Calculated properties

According to r2SCAN, MgPt2Al in Fm-3m has a formation energy per atom of -0.97 eV per atom.

At the r2SCAN level, Rh8SnGe2 in Immm shows a formation energy per atom of -0.27 eV per atom.

At the PET-MAD-S 1.6 (machine-learned potential) level, ordered Zn0.6Cd0.4S0.4Te0.6 in Cm shows a formation energy per atom of -0.69 eV per atom.

According to r2SCAN, Rh2Ta in C2/m has a formation energy per atom of -0.60 eV per atom.

At the r2SCAN level, La2AlInO6 in R-3 shows a formation energy per atom of -3.22 eV per atom.

At the r2SCAN+rVV10 level, Ag3InTe4Zr in P-43m shows a formation energy per atom of -0.32 eV per atom.

According to r2SCAN+rVV10, Mg3BiSb in P-1 has a formation energy per atom of -0.38 eV per atom.

According to r2SCAN, CSbSc2 in R-3m has a formation energy per atom of -0.86 eV per atom.